Computed values

* C$_{16}$H$_{24}$Br$_{4}$N$_{2}$Zn (P1, No. 1): r²SCAN+rVV10 shifted to the HSE06 gap static refractive index n(0) 1.74, high-frequency dielectric constant 3.04, n at 589 nm 1.78, birefringence in the long-wavelength limit 0.201, Δn at 589 nm 0.223, Abbe's number 27
* SrZnBe$_{2}$F$_{8}$ (C2/m, No. 12): r²SCAN shifted to the HSE06 gap static refractive index n(0) 1.40, high-frequency dielectric constant 1.95, n at 589 nm 1.40, birefringence in the long-wavelength limit 0.016, Δn at 589 nm 0.016, Abbe's number 120
* C$_{18}$H$_{4}$Cl$_{4}$N$_{4}$S$_{4}$ (P$\bar{1}$, No. 2): r²SCAN+rVV10 shifted to the HSE06 gap static refractive index n(0) 2.31, high-frequency dielectric constant 5.32, birefringence in the long-wavelength limit 1.393, Δn at 589 nm 3.684, direct absorption edge (α = 1 μm⁻¹) 1.97 eV, calculated excess of the optical onset over the energy gap 0.14 eV
* C$_{13}$H$_{11}$ClO$_{4}$ (P$\bar{1}$, No. 2): r²SCAN+rVV10 shifted to the HSE06 gap static refractive index n(0) 1.80, high-frequency dielectric constant 3.25, n at 589 nm 1.88, birefringence in the long-wavelength limit 0.410, Δn at 589 nm 0.522, Abbe's number 13